Computed values

Q: What does HSE06+D3 give for Mg₃W₃Si₄O₁₀S₆F₂ [Cm, no. 8] (temperature: 300)?
A: The orientation-averaged phonon thermal conductivity at 300 K excluding phonon-isotope scattering (BTE with the HSE06 hybrid functional) is 45.26 W/m·K, the fraction of the scattering of heat-carrying phonons arising from four-phonon (4ph) processes in an HSE06 Boltzmann transport calculation at 300 K is 10.1 % and the phonon mean free path at 50% cumulative lattice thermal conductivity at 300 K (BTE, HSE06) is 191.3 nm.